Calculations on a film with its surfaces parallel to the (11-20) planes of FrLuSe<sub>2</sub> (about 8 Å thick (on the ordered crystal's own axes)) with r²SCAN yield an ionization energy of 4.29 eV.

Calculations on Na<sub>2</sub>CeS<sub>3</sub> in C2/m with r²SCAN yield an energy above hull of 0.0 meV/atom, a cohesive energy of 4.29 eV/atom and a density of 3.34 g/cm³.

Calculations on Ca<sub>2</sub>AgAl<sub>7</sub> in P-4m2 with r²SCAN yield a density of 3.017 g/cm³, a mean distance to the nearest neighbour of 2.739 Å, a lattice constant a of 4.262 Å, a lattice constant c of 11.42 Å and a mean distance from the Ca site to its 16 nearest neighbours of 3.419 Å.

With r²SCAN, we obtain for NiPdAuIn in Pmmm a colour CIELAB (L*) of 83, a colour CIELAB (a*) of 0.00, a colour CIELAB (b*) of 3 and a colour CIELAB (C*) of 3.

Calculations on Sb<sub>43</sub>S<sub>57</sub> glass with r2SCAN+rVV10 (remark: a learned potential made the glass) yield a mean Born charge (S) of -2.17 e and a mean Born charge (Sb) of 2.86 e.

With r²SCAN, we obtain for Ca2Pd3Bi in R-3m a permittivity at 633 nm (ε1) of -8.3 and a permittivity at 633 nm (ε2) of 13.

In the lab, B2S3 (phase not stated) shows a band gap of 3.7 eV. With HSE06, we obtain for boron trisulfide in Cc a calculated band gap of 3.02 eV.

Calculations on the S self-interstitial in antimony(III) sulfide in C2/m with r2SCAN+rVV10 with HSE06 band edges yield a zero phonon line (electron capture at charge +2) of 1.06 eV and a relaxation energy (electron capture at charge +2) of 1.13 eV.

With r²SCAN, we obtain for Ta3Mo3N4 in P4mm a mean interband ε2 from 800 to 2500 nm of 26.

Calculations on Ce<sub>3</sub>ON<sub>2</sub> in Immm with r²SCAN yield an electrons per atom (filled shells, Ce 5d) of 1.6, a band centre from the Fermi level (filled shells, Ce 5d) of -2.92 eV, an electrons per atom (filled shells, Ce 4f) of 1.1, a band centre from the Fermi level (filled shells, Ce 4f) of -0.80 eV, an electrons per atom (filled shells, O 2p) of 4.7 and a band centre from the Fermi level (filled shells, O 2p) of -5.20 eV.

Calculations on VMo<sub>5</sub>Rh<sub>6</sub> in Immm with r²SCAN yield a nearest neighbours (Mo–Rh) of 2.70 Å, a nearest neighbours (V–Rh) of 2.71 Å and a nearest neighbours (Mo–Mo) of 2.72 Å.

With r²SCAN, we obtain for Sr2IrO3 in Immm a colour CIELAB (L*) of 71, a colour CIELAB (a*) of -6, a colour CIELAB (b*) of 24 and a colour CIELAB (C*) of 25.